Calculated properties

r²SCAN gives Ti₁₂PtAl₃ in P4/mmm a cell volume V (Z = 1) of 262.7 Å³.
MACE-MPA-0 (machine-learned potential) gives Ba₂NiCdC₆ in Fm-3m a cell volume V (40 atoms) of 656.1 Å³ and a volume per atom of 16.40 Å³.
r2SCAN+U predicts that CsMnMo2O8 in C2/m has a cell volume V (Z = 2) of 458.6 Å³.
PBE+D3(BJ) gives In2S3 in R-3m a cell volume V (hexagonal axes) of 331.4 Å³, a number of atoms in the cell of 15 and a volume per atom of 22.09 Å³.
revPBE+D3 gives tetragonal CsPb₂Br₅ in I4/mcm a cell volume V (32 atoms) of 1098 Å³.
PET-MAD-S 1.6+D3(BJ) (machine-learned potential) predicts that Ta₃NbAs₃P in C2 has a cell volume V of 267.2 Å³, a number of atoms in the cell of 16 and a volume per atom of 16.70 Å³.
r²SCAN gives PaU₂PuAs₄ in P2/m a cell volume V of 202.2 Å³ and a number of atoms in the cell of 8.
GGA-PBEsol predicts that Ge₃C in P3m1 has a cell volume V (8 atoms) of 136.5 Å³.